Computed values

BaBe2AsP (I4mm) / r²SCAN shifted to the HSE06 gap / long-wavelength limit of the optical refractive index n∞ 3.17 / high-frequency dielectric constant ε∞ 10.0 / refractive index at 589 nm 3.22 / Δn (long-wavelength limit) 0.196 / birefringence (λ = 589 nm) 0.335 / E_onset (direct absorption, α = 1/μm) 0.82 eV
Ca4In2Ga (R-3m) / DFT-r2SCAN / atomic volume 30.9 Å3/atom
BiB2O4F (P32), holes / r²SCAN with spin–orbit coupling (remark: The holes are so heavy that they may hop rather than move in bands, which the calculation assumes) / thermopower S with 1e+18 carriers/cm³ at 900 K 850 μV K⁻¹ / thermopower S with 1e+19 carriers/cm³ at 900 K 651 μV K⁻¹ / thermopower S with 1e+20 carriers/cm³ at 900 K 453 μV K⁻¹ / thermopower S with 1e+21 carriers/cm³ at 900 K 253 μV K⁻¹
LaSeF (P63/mmc), electron carriers / HSE06 with spin–orbit coupling / peak relaxation-time-normalized power factor at 300 K 2.4 ×10¹⁰ W/(m K² s) / peak relaxation-time-normalized power factor at 600 K 6.8 ×10¹⁰ W/(m K² s) / peak relaxation-time-normalized power factor at 900 K 13 ×10¹⁰ W/(m K² s)
LuInO3 (Ibca) / DFT-r2SCAN / atomic volume 13.5 Å3/atom
Mn2Sn3O8 (C2/m) / r²SCAN+U / ΔHf -1.92 eV per atom
NiRh14Al (P4/mmm) / DFT-r2SCAN / free-carrier plasma frequency 4.95 eV / r.m.s. Fermi speed 3.40 ×10⁵ m/s / ρλ 7.84 ×10⁻¹⁶ Ω m² / minimum plasma frequency 4.12 eV / plasma frequency along the direction where it is highest 5.32 eV / resistivity–mean free path product along the best axis 7.03 ×10⁻¹⁶ Ω m²
chlorine on an interstitial interface site of a NiGe(001) film on Ge(001), areal density 1.03 × 10¹⁴ cm⁻² / DFT-r2SCAN (remark: another sort of site lies lower; the Fermi level reaches a band edge; an idealized interface; this method failed its lab check) / dopant-induced shift of the electron Schottky barrier 0.01 eV
RbK2Br3 (P-3m1) / r²SCAN+rVV10 / energy above the convex hull 3 meV/atom / cohesive energy (E_coh) 3.17 eV per atom / density 3.05 g/cc
Lu2CI2 (P-3m1) / r²SCAN+rVV10 / calculated spin-orbit-corrected direct band-gap energy 1.25 eV
HfPdPt (P-3m1) / DFT-r2SCAN / atomic volume 17.1 Å3/atom
ordered Mg0.25Zn0.75CN2 (R-3m) / DFT-PBEsol / static dielectric constant ε0 15.1